Compound & Space group & System & Functional & Remark & Result & experiment \\
\hline
MnFe$_{3}$Te$_{4}$ & P$\bar{4}$2m, no. 111 & - & PBEsol+DMFT & - & maximum dynamically screened moment of a d shell in the paramagnetic state 3.050 Bohr magnetons; largest instantaneous d-shell magnetic moment 3.351 Bohr magnetons & - \\
strontium indium sulfide & Fddd, no. 70 & sulfur monovacancy (VS), Wyck. 32h, x/a = 0.0, y/b = 0.09, z/c = 0.5, allowed chemical potentials that minimize the defect's E$_{f}$ & r²SCAN+rVV10 with HSE06 band edges & further charges may be stable & E$_{form}$ at the VBM (q = +2) -1.70 eV; E$_{form}$ at the VBM (q = +1) 0.15 eV; E$_{form}$ at the VBM (q = 0) 1.34 eV; E$_{form}$ at the VBM (q = -1) 4.31 eV; E$_{form}$ at the VBM (q = -2) 7.58 eV & - \\
wurtzite GeSi & P63mc & electrons & HSE06+SOC & - & thermopower at 600 K for a doping level of 1e+18 cm⁻³ -686 uV/K; thermopower at 600 K for a doping level of 1e+19 cm⁻³ -488 uV/K; thermopower at 600 K for a doping level of 1e+20 cm⁻³ -293 uV/K; thermopower at 600 K for a doping level of 1e+21 cm⁻³ -114 uV/K & - \\
Zr2Se & P63/mmc & - & HISS & - & lowest optical-branch frequency at the BZ center (negative for an imaginary mode) 88.77 cm⁻¹ & - \\
Ca$_{5}$Al & C2/m, no. 12 & - & DFT (r2SCAN) & - & log-log slope of magnetic moment versus volume -2.38; bulk modulus under hydrostatic loading 19.9 GPa & - \\
CsPSeS2 & Immm & - & r²SCAN+rVV10 & - & Se rms displacement from equilibrium along a, ⟨u_a²⟩^(1/2), at 298 K 0.167 Å; rms displacement of Se along the b axis at 298 K 0.160 Å; √⟨u_c²⟩ of Se at 298 K 0.155 Å; S rms displacement from equilibrium along a, ⟨u_a²⟩^(1/2), at 298 K 0.149 Å; rms displacement of S along the b axis at 298 K 0.203 Å; √⟨u_c²⟩ of S at 298 K 0.161 Å & - \\
Sr2TiNbO6 & I4/m & - & DFT-PBEsol & - & elastic stiffness coefficient c$_{33}$ 360.1 GPa; elastic stiffness coefficient c$_{44}$ 35.60 GPa; polycrystalline Poisson's ratio ν (Hill average) 0.327; polycrystalline longitudinal elastic wave velocity v$_{l}$ 7.003 km s⁻¹; v$_{t}$ (polycrystal) 3.552 km s⁻¹; elastic-constant Debye temperature T$_{D}$ 513.1 K & - \\
Ba2AcZr3AsO8 & P4mm & - & DFT (r2SCAN) & - & magnetization M 0.00 μB per atom & - \\
AgSnTeO$_{6}$ & C2/c, no. 15 & - & DFT (r2SCAN) & - & effective mass of electrons 3.20 mₑ & - \\
La3Pt8Al & R3m & - & DFT (r2SCAN) & - & average imaginary part of the interband relative permittivity (800–2500 nm) 34 & - \\
CuPtO$_{2}$ & Pmmm, no. 47 & - & r²SCAN+U & - & worst-axis ρ$_{0λ}$ 49.7 ×10⁻¹⁶ Ω m² & - \\
HfPd$_{6}$Cu$_{5}$ & Cmmm, no. 65 & - & DFT (r2SCAN) & - & worst-axis ρ$_{0λ}$ 18.0 ×10⁻¹⁶ Ω m² & - \\
Sc2CrCu9 & P4/mmm & on the lattice of Sc2CrNi9 & AM05 & - & magnetization M 0.35 μB per atom & - \\
hR24-tungsten triboride & - & - & DFT (r2SCAN) & - & mean atomic volume 9.1 A^3/atom & - \\
C19H12ClN3O & P-1 & - & r²SCAN+rVV10 & - & average Bader charge of C 0.22 e; average Bader charge of H 0.09 e; average Bader charge of O -1.19 e; average Bader charge of N -1.29 e; average Bader charge of Cl -0.27 e & - \\
marcasite-type osmium diphosphide & - & - & r²SCAN+rVV10 & - & calculated density 9.50 g/cm³; decomposition energy (negative if stable) -130 meV per atom; atomisation energy per atom 5.84 eV per atom & density = 9.531 g/cm³ (loellingite, 298 K) \\